Computed values

* ZrGa2 on O-terminated diamond(111): r²SCAN interface energy -4.78 J/m²